Within DFT-HSE06, Lu2 Nb1 O8 Ta1 in P2 is found to have a calculated Eg of 5.2 eV.
CsAuS2 in P4/mbm was studied in DFT-r2SCAN, where its total magnetic moment per atom equals 0.0 μB/atom.
Within RPBE, a Co1 Lu1 Ni1(011) slab in Imma is found to have a DFT-RPBE adsorption energy E_ads of N of -0.83 eV.
rock-salt sodium bromide in Fm-3m (+2% uniaxial strain parallel to [001]) was studied in DFT-r2SCAN, where its strain energy per atom equals 1.312 meV/atom and its uniaxial stress (tension positive) equals 0.883 GPa.